Simulation summary

PET-OMAD-S (machine-learned potential) run on As3 Bi1 Pd4 Zr3 in I222, No. 23 finished: enthalpy of formation = -0.64 eV per atom